Computed values

Ba4Pd (Cmcm) by r2SCAN => formation energy -0.23 eV atom⁻¹
Cr5B3 (I4/mcm) by vdW-DF2 => formation energy -0.27 eV atom⁻¹ [experiment: formation enthalpy -248.9 kJ/mol (tetragonal, 298 K)]
silver tetraiodozincate (Pmn2$_1$, #31) by r²SCAN+rVV10 => formation energy -0.43 eV atom⁻¹
LiCuVO4 (Imma) by r2SCAN => formation energy -2.03 eV atom⁻¹
Sc$_3$B$_4$Br (P-6m2, #187) by r2SCAN => formation energy -0.95 eV atom⁻¹
HfZr$_3$Ga$_4$ (Cm, #8) by SG4 => formation energy -0.68 eV atom⁻¹
YRuPtGe$_2$ (I-4m2, #119) by r2SCAN => formation energy -0.82 eV atom⁻¹
TiCo2CuAl2 (Amm2) by r2SCAN => formation energy -0.39 eV atom⁻¹
Ce$_2$PtP$_2$O (C2/m, #12) by r2SCAN => formation energy -2.05 eV atom⁻¹
Ba$_3$Tc$_2$O$_7$ (I4/mmm, #139) by r2SCAN => formation energy -2.51 eV atom⁻¹
Zr6N (P-31m) by LDA => formation energy -0.65 eV atom⁻¹
Ti$_4$Ni$_3$ (P6/mmm, #191) by SCAN (remark: doubtful: it includes the strain energy of another functional's geometry) => formation energy -0.37 eV atom⁻¹